Computed values

According to PBEsol, Zn₄InGaO₇ [P6₃/mmc, #194] (ε_[1-100] = +3%, uniaxial) has a lowest ω_opt(Γ) (< 0 if imaginary) of 24.78 cm-1.
At the SevenNet-0 (machine-learned potential) level, Sc₆Al₂O [Fm-3m, #225] shows a lowest ω_opt(Γ) (< 0 if imaginary) of 71.20 cm-1.
According to PBEsol, Ga₃AsBi₂ [I-4m2, #119] (remark: metallic, and in good metals electrons carry most of the heat; the lattice part leaves out scattering by electrons, so may be too high) has a lowest ω_opt(Γ) (< 0 if imaginary) of 31.03 cm-1, a mean phonon thermal conductivity κph at a temperature of 300 K of 6.789 W/(m K), a lattice contribution to the thermal conductivity normal to the c axis at 300 K of 7.574 W/(m K), a lattice thermal conductivity κL along c at 300 K of 5.218 W/(m K) and a mean phonon thermal conductivity κph at 300 K, excluding phonon-isotope scattering of 6.830 W/(m K).
At the r²SCAN level, cesium tellurate [I4/mmm, #139] shows a lowest ω_opt(Γ) (< 0 if imaginary) of 78.10 cm-1, an average ε∞ of 3.701, a zero-frequency electronic refractive index (directional average) of 1.924 and a signed birefringence (nε − nω) of -0.170.
At the SevenNet-l3i5 (machine-learned potential) level, MoPt2-type CrNi₂ shows a lowest ω_opt(Γ) (< 0 if imaginary) of 148.0 cm-1.
At the MACE-MPA-0 (machine-learned potential) level, NbCoGa2 [P4/mmm] (-1% uniaxial strain along [100]) shows a lowest ω_opt(Γ) (< 0 if imaginary) of 122.3 cm-1.
At the PET-OMat-S (machine-learned potential) level, Fe₅Ga [C2/m, #12] (+2.4% axial strain along [010] at fixed cross-section) shows a lowest ω_opt(Γ) (< 0 if imaginary) of 121.7 cm-1.
According to rVV10, HfTiPtS₆ [P3m1, #156] has a lowest ω_opt(Γ) (< 0 if imaginary) of 21.67 cm-1.
According to HISS, CaAgCdSi₂ [I-4m2, #119] has a lowest ω_opt(Γ) (< 0 if imaginary) of 85.06 cm-1.
According to PBEsol, InGa₄As₄P [Imm2, #44] has a lowest ω_opt(Γ) (< 0 if imaginary) of 47.66 cm-1, a mean phonon thermal conductivity κph at a temperature of 300 K of 16.09 W/(m K) and a mean phonon thermal conductivity κph at 300 K, excluding phonon-isotope scattering of 16.25 W/(m K).
According to CAM-B3LYP, MgZrIrIn [F-43m, #216] has a lowest ω_opt(Γ) (< 0 if imaginary) of 135.2 cm-1.
According to SevenNet-0 (machine-learned potential), Mg₂CdHgTe₄ [I-4, #82] has a lowest ω_opt(Γ) (< 0 if imaginary) of 34.91 cm-1.
According to rVV10, Hf₂SnS₃Se₃ [P3m1, #156] has a lowest ω_opt(Γ) (< 0 if imaginary) of 18.72 cm-1.
According to PET-OMat-S (machine-learned potential), rutile NbO2 [P42/mnm] (at 2.5 GPa) has a lowest ω_opt(Γ) (< 0 if imaginary) of 94.57 cm-1.
According to PET-OMat-S (machine-learned potential), Pt5Al3 [Cmmm] has a lowest ω_opt(Γ) (< 0 if imaginary) of 37.36 cm-1.
At the PBEsol level, Hf2AlN3 [Immm] shows a lowest ω_opt(Γ) (< 0 if imaginary) of 143.0 cm-1.
According to PET-MAD-S 1.6 (machine-learned potential), SrInAlF₆ [P312, #149] has a lowest ω_opt(Γ) (< 0 if imaginary) of -35.60 cm-1.
At the r²SCAN level, MoNi [Pmma, #51] shows a lowest ω_opt(Γ) (< 0 if imaginary) of 58.45 cm-1.
At the PBEsol level, MgLa2 [Cmcm] (+1% biaxial strain in the (001) plane, other dimensions held) shows a lowest ω_opt(Γ) (< 0 if imaginary) of 24.68 cm-1.
At the r²SCAN level, Y₂ZrScP₂ [Immm, #71] shows a lowest ω_opt(Γ) (< 0 if imaginary) of 124.4 cm-1.
According to PBEsol, La₂InCu [Fm-3m, #225] has a lowest ω_opt(Γ) (< 0 if imaginary) of 21.72 cm-1.
According to PBEsol, FrNa₄Br₅ [Immm, #71] has a lowest ω_opt(Γ) (< 0 if imaginary) of -47.68 cm-1, an average ε∞ of 2.901 and a zero-frequency electronic refractive index (directional average) of 1.703.
At the r²SCAN level, Ga₃AlN₂Sb₂ [R3m, #160] shows a lowest ω_opt(Γ) (< 0 if imaginary) of -33.29 cm-1.
At the SG4 level, Cd₄ZnSe₂Te₃ [R3m, #160] shows a lowest ω_opt(Γ) (< 0 if imaginary) of 21.46 cm-1.
At the HSE06 level, Mg₄LaAg [P4/mmm, #123] shows a lowest ω_opt(Γ) (< 0 if imaginary) of 65.15 cm-1.
At the r²SCAN level, Ba₄CdTe₅ [I4/mmm, #139] shows a lowest ω_opt(Γ) (< 0 if imaginary) of -84.31 cm-1.
At the GFN1-xTB (tight binding) level, Pd7Cd [Fm-3m] shows a lowest ω_opt(Γ) (< 0 if imaginary) of 67.89 cm-1.
At the SevenNet-l3i5+D3(BJ) (machine-learned potential) level, AsOF [P-1] (at 8 GPa) shows a lowest ω_opt(Γ) (< 0 if imaginary) of 112.3 cm-1.
At the r²SCAN level, InAl₃N₃As [R3m, #160] (under biaxial strain of -0.75% in the (0001) plane) shows a lowest ω_opt(Γ) (< 0 if imaginary) of 79.77 cm-1.
At the PET-OMAD-S (machine-learned potential) level, In₃Ga₂As₄P [R3m, #160] shows a lowest ω_opt(Γ) (< 0 if imaginary) of 32.51 cm-1, a mean phonon thermal conductivity κph at a temperature of 300 K of 14.41 W/(m K), a lattice contribution to the thermal conductivity normal to the c axis at 300 K of 15.16 W/(m K) and a mean phonon thermal conductivity κph at 300 K, excluding phonon-isotope scattering of 14.49 W/(m K).
At the r²SCAN+rVV10 level, NiAsTe [P3m1, #156] shows a lowest ω_opt(Γ) (< 0 if imaginary) of 108.3 cm-1.
According to PET-MAD-S 1.6 (machine-learned potential), RbLiZnF6 [P312] (on the lattice of RbLiHgF6) has a lowest ω_opt(Γ) (< 0 if imaginary) of 59.49 cm-1.